First-principles data

PET-OMat-S (machine-learned potential) predicts that Mg2ScZn in P4mm has an elastic stiffness coefficient c44 of 48.34 GPa, a ν_VRH of 0.246, a longitudinal wave speed cL in a polycrystal of 5.261 km/s, a S-wave velocity of the polycrystalline material of 3.052 km/s and a Debye temperature from elastic constants of 367.0 K.
EAM (force field) predicts that FeCo4Al5 in P4/mmm has an elastic stiffness coefficient c44 of 70.71 GPa, a ν_VRH of 0.377, a longitudinal wave speed cL in a polycrystal of 5.636 km/s, a S-wave velocity of the polycrystalline material of 2.503 km/s and a Debye temperature from elastic constants of 356.7 K.
Stillinger-Weber (force field) predicts that ordered Hg0.5Zn0.5Se in P6_3mc has an elastic stiffness coefficient c44 of 17.46 GPa, a ν_VRH of 0.331, a longitudinal wave speed cL in a polycrystal of 3.572 km/s, a S-wave velocity of the polycrystalline material of 1.795 km/s and a Debye temperature from elastic constants of 204.3 K.
MACE-MPA-0 (machine-learned potential) predicts that YTiZr6 in P-6m2 has an elastic stiffness coefficient c44 of 35.00 GPa, a ν_VRH of 0.316, a longitudinal wave speed cL in a polycrystal of 4.610 km/s, a S-wave velocity of the polycrystalline material of 2.392 km/s and a Debye temperature from elastic constants of 278.9 K.
PBEsol gives TeO3 in R-3c (at 2 GPa) an elastic stiffness coefficient c44 of 168.4 GPa, a ν_VRH of 0.140, a longitudinal wave speed cL in a polycrystal of 6.218 km/s, a S-wave velocity of the polycrystalline material of 4.022 km/s and a Debye temperature from elastic constants of 583.1 K.
SevenNet-0 (machine-learned potential) predicts that Mg4GaPb5 in P4/mmm has an elastic stiffness coefficient c44 of 6.93 GPa, a ν_VRH of 0.452, a longitudinal wave speed cL in a polycrystal of 2.436 km/s, a S-wave velocity of the polycrystalline material of 0.724 km/s and a Debye temperature from elastic constants of 82.37 K.
PET-OMat-S (machine-learned potential) gives LiYbAg2SbP in P-3m1 (2 + 2 superlattice) an elastic stiffness coefficient c44 of 25.71 GPa, a ν_VRH of 0.343, a longitudinal wave speed cL in a polycrystal of 3.687 km/s, a S-wave velocity of the polycrystalline material of 1.805 km/s and a Debye temperature from elastic constants of 223.9 K.
PET-MAD-S 1.6 (machine-learned potential) gives CaMgAu2In2 in P-3m1 an elastic stiffness coefficient c44 of 16.44 GPa, a ν_VRH of 0.349, a longitudinal wave speed cL in a polycrystal of 3.221 km/s, a S-wave velocity of the polycrystalline material of 1.553 km/s and a Debye temperature from elastic constants of 184.9 K.
PET-OMat-S (machine-learned potential) predicts that SrLiAs in P-6m2 has an elastic stiffness coefficient c44 of 16.14 GPa, a ν_VRH of 0.222, a longitudinal wave speed cL in a polycrystal of 4.247 km/s, a S-wave velocity of the polycrystalline material of 2.537 km/s and a Debye temperature from elastic constants of 288.0 K.
PBEsol gives Ta2Ni in I4/mmm (on the lattice of Ta2Pt) an elastic stiffness coefficient c44 of 54.88 GPa.
PET-OMat-S (machine-learned potential) predicts that TiMnIrPd in P4_2/mmc has an elastic stiffness coefficient c44 of 106.0 GPa, a ν_VRH of 0.272, a longitudinal wave speed cL in a polycrystal of 4.751 km/s, a S-wave velocity of the polycrystalline material of 2.658 km/s and a Debye temperature from elastic constants of 361.5 K.
PET-OMat-S (machine-learned potential) gives Ba2Co3Sb2O2 in I4/mmm (remark: doubtful: it relaxed to a cell whose proportions differ from the given one's by over 8%) an elastic stiffness coefficient c44 of 43.73 GPa, a ν_VRH of 0.265, a longitudinal wave speed cL in a polycrystal of 4.202 km/s, a S-wave velocity of the polycrystalline material of 2.376 km/s and a Debye temperature from elastic constants of 289.0 K.
PET-OMAD-S (machine-learned potential) gives Ga4Al3N2As5 in R3m an elastic stiffness coefficient c44 of 33.87 GPa, a ν_VRH of 0.345, an empirically estimated Vickers hardness of 4.212 GPa, a longitudinal wave speed cL in a polycrystal of 4.982 km/s, a S-wave velocity of the polycrystalline material of 2.424 km/s and a Debye temperature from elastic constants of 303.6 K.
PBEsol gives NiCuAl2 in Fm-3m an elastic stiffness coefficient c44 of 117.3 GPa, a ν_VRH of 0.312, a longitudinal wave speed cL in a polycrystal of 6.377 km/s, a S-wave velocity of the polycrystalline material of 3.334 km/s and a Debye temperature from elastic constants of 482.0 K.
PET-MAD-S 1.6 (machine-learned potential) predicts that SrCu2PbSb2 in P-3m1 has an elastic stiffness coefficient c44 of 29.88 GPa, a ν_VRH of 0.249, a longitudinal wave speed cL in a polycrystal of 3.566 km/s, a S-wave velocity of the polycrystalline material of 2.062 km/s and a Debye temperature from elastic constants of 231.9 K.
PBEsol gives In5AlAs6 in P-4m2 an elastic stiffness coefficient c44 of 36.70 GPa, a ν_VRH of 0.293, an empirically estimated Vickers hardness of 4.188 GPa, a longitudinal wave speed cL in a polycrystal of 4.211 km/s, a S-wave velocity of the polycrystalline material of 2.279 km/s and a Debye temperature from elastic constants of 251.7 K.
PET-OMat-S (machine-learned potential) predicts that CaRhPtO6 in P312 has an elastic stiffness coefficient c44 of 41.40 GPa, a ν_VRH of 0.311, a longitudinal wave speed cL in a polycrystal of 4.875 km/s, a S-wave velocity of the polycrystalline material of 2.552 km/s and a Debye temperature from elastic constants of 359.6 K.
PBEsol gives Zn2PbSe4 in I-42m (remark: doubtful: differences from other cells or methods may come from unequal k-meshes, smearings or other settings) an elastic stiffness coefficient c44 of 22.28 GPa.
PBEsol gives Cu2AuAl in P4/mmm an elastic stiffness coefficient c44 of 84.51 GPa.
PET-OMat-S (machine-learned potential) gives Co2NiGe2 in R3m an elastic stiffness coefficient c44 of 43.70 GPa, a ν_VRH of 0.362, a longitudinal wave speed cL in a polycrystal of 5.068 km/s, a S-wave velocity of the polycrystalline material of 2.356 km/s and a Debye temperature from elastic constants of 343.1 K.
Stillinger-Weber (force field) predicts that Hg6ZnS2Se5 in R3m has an elastic stiffness coefficient c44 of 17.95 GPa, a ν_VRH of 0.338, a longitudinal wave speed cL in a polycrystal of 3.331 km/s, a S-wave velocity of the polycrystalline material of 1.646 km/s and a Debye temperature from elastic constants of 184.8 K.
MACE-MPA-0 (machine-learned potential) predicts that Sc2TiP3 in P-3m1 has an elastic stiffness coefficient c44 of 106.9 GPa, a ν_VRH of 0.186, a longitudinal wave speed cL in a polycrystal of 7.694 km/s, a S-wave velocity of the polycrystalline material of 4.778 km/s and a Debye temperature from elastic constants of 605.7 K.
PBEsol predicts that CdRhTe in F-43m has an elastic stiffness coefficient c44 of 17.30 GPa, a ν_VRH of 0.410, a longitudinal wave speed cL in a polycrystal of 3.886 km/s, a S-wave velocity of the polycrystalline material of 1.514 km/s and a Debye temperature from elastic constants of 185.2 K.
CHGNet 0.3.0 (machine-learned potential) gives BaFeCoO6 in P312 (at 1.5 GPa) an elastic stiffness coefficient c44 of 25.80 GPa, a ν_VRH of 0.390, a longitudinal wave speed cL in a polycrystal of 4.839 km/s, a S-wave velocity of the polycrystalline material of 2.059 km/s and a Debye temperature from elastic constants of 289.9 K.
HSEsol gives LuCr2AlO6 in R3 (on the lattice of ScCr2AlO6) an elastic stiffness coefficient c44 of 137.8 GPa, a largest atomic spin magnetic moment of 2.558 μB, a ν_VRH of 0.312, a longitudinal wave speed cL in a polycrystal of 7.779 km/s, a S-wave velocity of the polycrystalline material of 4.063 km/s and a Debye temperature from elastic constants of 636.6 K.
PET-OMat-S (machine-learned potential) gives TiNb2MoN4 in P3m1 an elastic stiffness coefficient c44 of 202.0 GPa, a ν_VRH of 0.230, a longitudinal wave speed cL in a polycrystal of 8.624 km/s, a S-wave velocity of the polycrystalline material of 5.109 km/s and a Debye temperature from elastic constants of 769.0 K.
LC-ωPBE+SOC gives Ag2CaPbBr6 in R3 an elastic stiffness coefficient c44 of 7.19 GPa, a ν_VRH of 0.403, a longitudinal wave speed cL in a polycrystal of 2.721 km/s, a S-wave velocity of the polycrystalline material of 1.098 km/s and a Debye temperature from elastic constants of 118.0 K.
PBEsol gives ordered InP0.4As0.2Sb0.4 in I-4m2 an elastic stiffness coefficient c44 of 31.94 GPa, a ν_VRH of 0.299, an empirically estimated Vickers hardness of 3.732 GPa, a longitudinal wave speed cL in a polycrystal of 4.000 km/s, a S-wave velocity of the polycrystalline material of 2.142 km/s and a Debye temperature from elastic constants of 230.7 K.
PET-OMAD-S (machine-learned potential) gives NbV2Mo in P4/mmm an elastic stiffness coefficient c44 of 22.36 GPa, a ν_VRH of 0.412, a longitudinal wave speed cL in a polycrystal of 5.208 km/s, a S-wave velocity of the polycrystalline material of 2.010 km/s and a Debye temperature from elastic constants of 277.6 K.
SevenNet-0 (machine-learned potential) gives Ca3Ni8In in R3m an elastic stiffness coefficient c44 of 33.49 GPa and a ν_VRH of 0.350.
PBEsol gives Ti2TaGe in Fm-3m an elastic stiffness coefficient c44 of 86.26 GPa, an intraband plasma frequency ωp (isotropic average) of 4.013 eV, a ρ0λ averaged over transport directions of 11.17 10⁻¹⁶ Ω m², a ν_VRH of 0.341, a longitudinal wave speed cL in a polycrystal of 5.043 km/s and a S-wave velocity of the polycrystalline material of 2.478 km/s.
PET-MAD-S 1.6 (machine-learned potential) gives Sc4InAl2N7 in R3m an elastic stiffness coefficient c44 of 132.3 GPa, a ν_VRH of 0.224, a longitudinal wave speed cL in a polycrystal of 8.986 km/s, a S-wave velocity of the polycrystalline material of 5.361 km/s and a Debye temperature from elastic constants of 804.1 K.